When a Pb dopant on an Al site (site 2 of 3) in orthorhombic Mg5Al3 in Amm2 (sublattice concentration 1/24) is calculated with PBE+D3, the density of states within about 0.4 eV of the Fermi level is 0.433 states/eV per atom.

When a Br dopant on a S site (site 1 of 4) in trigonal ordered Ta0.5Nb0.5S2 in P-3m1 (4.17% Br doping) is calculated with PBE+D3(BJ), the density of states within about 0.4 eV of the Fermi level is 0.482 states/eV per atom.

When tetragonal LaAc in P4/mmm is calculated with r²SCAN, the density of states within about 0.4 eV of the Fermi level is 1.591 states/eV per atom, the shear modulus (Hill average) is 12.74 GPa, the Young's modulus (Hill average) is 32.26 GPa and the longitudinal speed of sound in a polycrystal is 2.335 km/s.

When tetragonal LuTiN2 in P4/mmm is calculated with LAK, the density of states within about 0.4 eV of the Fermi level is 0.297 states/eV per atom.

We ran revPBE on rock-salt titanium(III) nitride and found that its density of states within about 0.4 eV of the Fermi level is 0.406 states/eV per atom.

In the lab, Ag (Fm-3m) shows a shear modulus of 27 GPa, a Young's modulus of 79 GPa (polycrystal, 291 K, worked, static or longitudinal vibrations), a C11 of 124 GPa (single crystal, 300 K), a C12 of 89.4 GPa (single crystal) and a C44 of 46.1 GPa (fcc, 298 K). We ran GGA-PBEsol on cubic metallic silver (Ag) in Fm-3m and found that its density of states within about 0.4 eV of the Fermi level is 0.278 states/eV per atom, its shear modulus (Hill average) is 36.01 GPa, its Young's modulus (Hill average) is 98.29 GPa, its elastic constant C11 is 146.6 GPa, its elastic constant C12 is 108.3 GPa and its elastic constant C44 is 54.92 GPa.

When tetragonal TaMo in P4/mmm (3/3 SL) is calculated with r²SCAN, the density of states within about 0.4 eV of the Fermi level is 0.651 states/eV per atom, the Drude plasma energy (mean over directions) is 6.673 eV, the Drude plasma energy (in the basal plane) is 7.211 eV, the Drude plasma energy (along c) is 5.439 eV, the resistivity times mean free path, ρλ (mean over directions) is 8.009 10⁻¹⁶ Ω m² and the resistivity times mean free path, ρλ (in the basal plane) is 6.853 10⁻¹⁶ Ω m².

We ran GGA-PBE on rock-salt zirconium(III) nitride and found that its density of states within about 0.4 eV of the Fermi level is 0.323 states/eV per atom.

When a Pt dopant on a Co site in rhombohedral CoNi3Si4 in R3 (sublattice concentration 1/4) is calculated with GGA-PBE, the density of states within about 0.4 eV of the Fermi level is 0.358 states/eV per atom.

When a neutral Sr vacancy in tetragonal SrAl4 in I4/mmm (25-site supercell) is calculated with AM05, the density of states within about 0.4 eV of the Fermi level is 0.282 states/eV per atom.

We ran LDA on Se substituting for P in BaAl2P2 in P63/mmc (1 in 12) (remark: doubtful) and found that its density of states within about 0.4 eV of the Fermi level is 0.141 states/eV per atom.

When rutile-type ruthenia is calculated with r2SCAN+rVV10, the density of states within about 0.4 eV of the Fermi level is 0.602 states/eV per atom.

When Th3Tl5 in Cmcm is calculated with r²SCAN, the density of states within about 0.4 eV of the Fermi level is 0.558 states/eV per atom.

We ran GGA-PBE on orthorhombic Pd3P in Pnma and found that its density of states within about 0.4 eV of the Fermi level is 0.388 states/eV per atom.

We ran r²SCAN on orthorhombic WMoIrCu5 in Amm2 and found that its density of states within about 0.4 eV of the Fermi level is 0.638 states/eV per atom.

We ran GGA-PBEsol on Na8IrPtO8 in P4/m (remark: doubtful: a missing or small moment may come from starting with too little spin, or none) and found that its density of states within about 0.4 eV of the Fermi level is 0.766 states/eV per atom and its energy of mixing from Na4IrO4 and Na4PtO4 in the I4/m structure is -8.129 meV/atom.

When B substituting for Si in SnSiGe2 in R3m (14.3% B) is calculated with optB88-vdW, the density of states within about 0.4 eV of the Fermi level is 0.126 states/eV per atom.

When cubic indium metal (In) in Im-3m is calculated with rSCAN, the density of states within about 0.4 eV of the Fermi level is 0.460 states/eV per atom.

When orthorhombic RuIr2NbO8 in Imm2 (strained +1.5% in shear between [100] and [010]) is calculated with GGA-PBEsol, the density of states within about 0.4 eV of the Fermi level is 0.416 states/eV per atom, the energy relative to the unstrained cell is 0.195 meV/atom and the shear stress is 0.383 GPa.

We ran rev-vdW-DF2 on trigonal Ge2SbGaTe5 in P3m1 and found that its density of states within about 0.4 eV of the Fermi level is 0.358 states/eV per atom.

When cubic SrPb3 in Pm-3m is calculated with SCAN (remark: doubtful), the density of states within about 0.4 eV of the Fermi level is 0.471 states/eV per atom.

When trigonal Te2SeO9 in P-3m1 is calculated with GGA-PBE (remark: doubtful), the density of states within about 0.4 eV of the Fermi level is 0.371 states/eV per atom.

When NbSnS4 in C2/m is calculated with PBE+D3(BJ), the density of states within about 0.4 eV of the Fermi level is 0.349 states/eV per atom.

When hcp aluminium in P63/mmc is calculated with GGA-PBE, the density of states within about 0.4 eV of the Fermi level is 0.416 states/eV per atom.